Simulation summary

Calculations on CaNi4As2 [P42/mnm] with DFT (r2SCAN) yield a unit cell volume (14 atoms) of 195.2 Å³.
With DFT (LDA), we obtain for Mg4SrRb [F-43m] a conventional cell volume (Z = 4) of 744.3 Å³.
With DFT-PBE, we obtain for Ruddlesden-Popper Al2La2SrO7 a unit cell volume (Z = 2) of 295.4 Å³.
With DFT-PBEsol, we obtain for VPdS2 [P-6m2] a cell volume (4 atoms) of 60.72 Å³ and a volume per atom of 15.18 Å³.